We ran vdW-DF2 on CuAl2-type Mn2B and found that its volume of the conventional unit cell is 112.2 Å³ and its number of formula units Z is 4. When SnAgLa3S7 (space group P6_3) is calculated with r²SCAN, the volume of the conventional unit cell is 574.6 Å³, the number of atoms in the cell is 24 and the volume per atom is 23.94 Å³. When B1 CdTe is calculated with GGA-PBE, the volume of the conventional unit cell is 230.0 Å³ and the number of atoms in the cell is 8. We ran GGA-PBE on In3Sb2As (space group C222_1) and found that its volume of the conventional unit cell (24 atoms) is 817.9 Å³. When rutile MoO2 is calculated with GGA-PBE, the volume of the conventional unit cell (Z = 2) is 69.80 Å³. We ran r²SCAN on CaMgGe (space group Pnma) and found that its volume of the conventional unit cell is 277.3 Å³ and its number of formula units Z is 4. When NbNa3S2Se2 (space group Cmm2) is calculated with vdW-DF-C09, the volume of the conventional unit cell is 659.9 Å³ and the number of formula units Z is 2. We ran BLYP on IrGe (space group P4/nmm) and found that its volume of the conventional unit cell is 66.66 Å³ and its number of formula units Z is 2. We ran r2SCAN+rVV10 on PtHgS2 (space group P2_1/c) and found that its volume of the conventional unit cell (8 atoms) is 164.6 Å³ and its volume per atom is 20.58 Å³. When Co3S4 (space group Fd-3m) is calculated with r2SCAN+D4, the volume of the conventional unit cell (56 atoms) is 832.2 Å³. When IrTa (space group Pnma) is calculated with GGA-PBEsol, the volume of the conventional unit cell is 127.2 Å³ and the number of atoms in the cell is 8. We ran r²SCAN on Sm2Mn12P7 (space group P-6) and found that its volume of the conventional unit cell is 304.9 Å³ and its number of formula units Z is 1. We ran rigid-ion Morse (force field) on ZnBa4O5 (space group I4) (remark: doubtful: it relaxed to a cell whose proportions differ from the given one's by over 8%) and found that its volume of the conventional unit cell (Z = 2) is 371.5 Å³. When NbWMn6 (space group Cmme) is calculated with r²SCAN, the volume of the conventional unit cell (32 atoms) is 497.6 Å³. We ran PET-OMAD-S (machine-learned potential) on Ru3Ga2B2 (space group Cmmm) and found that its volume of the conventional unit cell (14 atoms) is 156.7 Å³. We ran GGA-PBEsol on HgCd7S6Te2 (space group P3m1) and found that its volume of the conventional unit cell (16 atoms) is 432.8 Å³. We ran SevenNet-0 (machine-learned potential) on ZnHgSTe (space group R3m) and found that its volume of the conventional unit cell (hexagonal axes) is 341.1 Å³, its number of formula units Z is 3 and its volume per atom is 28.43 Å³. When GaCsSe2 (space group C2/c) is calculated with PET-OMAD-S (machine-learned potential), the volume of the conventional unit cell (Z = 4) is 530.8 Å³. We ran r²SCAN on Na3ZnO5P (space group Pna2_1) and found that its volume of the conventional unit cell (40 atoms) is 520.0 Å³. When Cu4W (space group I4/mmm) is calculated with r²SCAN, the volume of the conventional unit cell is 124.0 Å³ and the number of atoms in the cell is 10. We ran r²SCAN on double perovskite Ba2MgWO6 (space group Fm-3m) and found that its volume of the conventional unit cell (Z = 4) is 534.3 Å³. When Mg2Al4ZrSiN8 (space group P1) is calculated with r2SCANh, the volume of the conventional unit cell is 178.9 Å³ and the number of formula units Z is 1. We ran r²SCAN on Ir7Ni (space group Fm-3m) and found that its volume of the conventional unit cell is 445.1 Å³ and its number of formula units Z is 4. When β-K3AlF6 (space group I4/m) is calculated with GGA-PBEsol, the volume of the conventional unit cell is 1516 Å³ and the number of formula units Z is 10. We ran GGA-PBEsol on Ni3PtCo2 (space group Amm2) and found that its volume of the conventional unit cell is 136.2 Å³ and its number of formula units Z is 2. When bcc Si (space group Im-3m) is calculated with WC, the volume of the conventional unit cell (2 atoms) is 28.77 Å³ and the volume per atom is 14.39 Å³. When GaVTiC (space group P-3m1) is calculated with r²SCAN, the volume of the conventional unit cell (Z = 2) is 101.4 Å³. When FeMoTa4 (space group P4/mmm) is calculated with r²SCAN, the volume of the conventional unit cell (6 atoms) is 98.22 Å³. We ran r²SCAN on PdKRbBr4 (space group Pmmm) and found that its volume of the conventional unit cell is 251.1 Å³, its number of formula units Z is 1 and its volume per atom is 35.87 Å³. We ran r²SCAN on La2O2(SO4) (space group I-42m) and found that its volume of the conventional unit cell (Z = 2) is 267.7 Å³ and its volume per atom is 14.87 Å³. When SnCdCa (space group Pnma) is calculated with r2SCAN+rVV10, the volume of the conventional unit cell is 314.4 Å³ and the number of atoms in the cell is 12. When SnGe3Si3C (space group Pm) is calculated with GGA-PBEsol, the volume of the conventional unit cell (Z = 2) is 321.9 Å³.